Simulation summary

monoclinic SrAu4S3 (P21/m); DFT (r2SCAN); crystal density: 8.40 g/cm³; formation energy with respect to competing phases: 18 meV/atom; cohesive energy (E_coh): 3.73 eV per atom
tetragonal CuIn5Te8 (P-42m); r2SCAN+rVV10; crystal density: 5.75 g/cm³; formation energy with respect to competing phases: 7 meV/atom; cohesive energy (E_coh): 3.05 eV per atom
tetragonal AgMg2AlSe4 (I-42m); r2SCAN+rVV10; crystal density: 4.12 g/cm³; formation energy with respect to competing phases: 10 meV/atom; cohesive energy (E_coh): 3.75 eV per atom
tetragonal CaGeTe2 (P4/mmm); hybrid DFT (HSE06); crystal density: 5.140 g/cm³; mean nearest-neighbour distance: 3.088 Å; a-axis length: 4.367 Å; unit-cell parameter c: 6.234 Å; ⟨d⟩ from the Ge site to its 6 NNs: 3.097 Å
melt-quenched amorphous Si18.9Y12.2La5.1Ti3.2O41.2N19.4; a learned potential; density (d): 4.218 g/cm³; atomic number density: 74.427 atoms/nm³; ⟨CN_cation⟩: 5.330
cubic La3Al5O12 (Ia-3d); DFT (r2SCAN); crystal density: 5.18 g/cm³; formation energy with respect to competing phases: 70 meV/atom; cohesive energy (E_coh): 6.66 eV per atom
monoclinic ordered MgSi0.5Ge0.5O3 (C2/m); hybrid DFT (HSE06); crystal density: 4.755 g/cm³; mean nearest-neighbour distance: 1.866 Å; a-axis length: 9.209 Å; b: 2.742 Å; unit-cell parameter c: 6.787 Å; angle β between the conventional lattice vectors a and c: 91.52 deg
amorphous Ga68In25Zn7 oxide; r2SCAN+rVV10 (remark: a learned potential made the glass); volumetric mass density: 5.63 g/cm³
orthorhombic Ag2HgSnS4 (Ama2); DFT (r2SCAN); crystal density: 5.558 g/cm³; mean nearest-neighbour distance: 2.460 Å; a-axis length: 8.308 Å; b: 8.334 Å; unit-cell parameter c: 11.45 Å; ⟨d⟩ from the Hg site to its 4 NNs: 2.590 Å [expt.: Ag2HgSnS4 (orthorhombic): density = 5.774 g/cm³ (calculated from lattice parameters, X-ray)]
orthorhombic NbSn2 (Fddd); DFT-PBEsol; crystal density: 8.34 g/cm³; formation energy with respect to competing phases: -46 meV/atom; DOS at EF: 0.55 per eV per atom [expt.: density = 8.08 g/cm³]
tetragonal Cs2HgGeTe4 (I-42m); vdW-DF3-opt2; crystal density: 5.81 g/cm³; formation energy with respect to competing phases: 10 meV/atom
melt-quenched amorphous AsS (atomic ratio As:S = 43:57); r2SCAN+rVV10 (remark: a learned potential made the glass); volumetric mass density: 3.12 g/cm³